DFT results

| formula | symmetry | method | result |
|---|---|---|---|
| BaInO3 | Pm-3m | MACE-MPA-0 (machine-learned potential) | conventional cell volume (Z = 1) 78.38 Å³; volume per atom 15.68 Å³ |
| Sc2Fe3Ga4 | Fmmm | DFT-r2SCAN | conventional cell volume (36 atoms) 554.0 Å³ |